Computed values

PBEsol+DMFT gives Pd9NiSb2 (space group P4/mmm, No. 123) a largest persistent d-electron local moment in the paramagnet of 0.859 μB and a max. d-shell μ_inst of 1.056 μB.